Calculated properties

| crystal | symmetry | system | theory | result |
|---|---|---|---|---|
| Ti5VC2N4 | Cm, No. 8 | Ti-site Hf (site 4 of 5), 1-in-15 replacement | r2SCAN+SOC | mean density of states in a window of roughly ±0.4 eV centred on E_F 0.364 states/eV per atom |
| tetragonal perovskite SrNbO3 | I4/mcm, No. 140 | - | OFR2 | mean density of states in a window of roughly ±0.4 eV centred on E_F 0.262 states/eV per atom |
| TiVInC | P-3m1, No. 164 | - | r2SCAN+D3(BJ) | mean density of states in a window of roughly ±0.4 eV centred on E_F 0.503 states/eV per atom |
| Rh3Sn | Pm-3m, No. 221 | Sn-site Zn, 11.1% Zn doping | r2SCAN+SOC | mean density of states in a window of roughly ±0.4 eV centred on E_F 0.995 states/eV per atom |
| Pt4Cu3AgSb8 | P-3m1, No. 164 | keeping the Pt4Cu3AgBi8 lattice | r²SCAN | mean density of states in a window of roughly ±0.4 eV centred on E_F 0.378 states/eV per atom |
| Hf3Cu6Ga5 | C2/m, No. 12 | - | BLYP | mean density of states in a window of roughly ±0.4 eV centred on E_F 0.412 states/eV per atom |
| Sr4Zn | Pm-3m, No. 221 | - | r2SCAN+SOC | mean density of states in a window of roughly ±0.4 eV centred on E_F 1.258 states/eV per atom |
| YNi3Si3 | I4/mmm | neutral Si vacancy (4-fold site), 28-atom cell | r²SCAN | mean density of states in a window of roughly ±0.4 eV centred on E_F 0.447 states/eV per atom |
| Zr4CuP | P4/mcc | - | MS-B86bl | mean density of states in a window of roughly ±0.4 eV centred on E_F 0.892 states/eV per atom |
| CuRhPt4Al6 | I4/mmm, No. 139 | - | r²SCAN | mean density of states in a window of roughly ±0.4 eV centred on E_F 0.316 states/eV per atom |
| Pt2NiZn | Pmmm, No. 47 | ferromagnetic (001) sheets with alternating magnetization | PBEsol | mean density of states in a window of roughly ±0.4 eV centred on E_F 1.081 states/eV per atom; maximum local spin moment 0.624 μ_B; E − E(FM start) 8.51 meV per Ni atom |
| CuInCrS4 | Imma | - | r2SCAN+rVV10 | mean density of states in a window of roughly ±0.4 eV centred on E_F 0.512 states/eV per atom; spin polarization ratio near the Fermi energy 46.19 %; maximum local spin moment 2.806 μ_B |
| MnAuSe4 | P2/m, No. 10 | Mn-site Cd, 25% Cd doping | MS0 | mean density of states in a window of roughly ±0.4 eV centred on E_F 0.268 states/eV per atom; spin polarization ratio near the Fermi energy -34.74 %; net magnetic moment of the simulation cell (spin only) 6.984 μ_B; maximum local spin moment 2.791 μ_B |
| La2Zn3Al6 | P31m, No. 157 | - | OFR2 | mean density of states in a window of roughly ±0.4 eV centred on E_F 0.289 states/eV per atom |
| Ti2V4MoWSi4 | Cm, No. 8 | - | HSE06 | mean density of states in a window of roughly ±0.4 eV centred on E_F 0.467 states/eV per atom |
| CrPt2Ni | P4/mmm, No. 123 | - | r2SCAN+rVV10 | mean density of states in a window of roughly ±0.4 eV centred on E_F 0.923 states/eV per atom; spin polarization ratio near the Fermi energy 26.51 %; maximum local spin moment 3.037 μ_B |